With r²SCAN, we obtain for Zr6Co16Si7 [Fm-3m] a magnetic moment of 0.00 μB/formula unit.

With r²SCAN, we obtain for PrTiN2 [R-3m] (remark: 4f moments left out) a net moment per formula unit of 0.00 μB.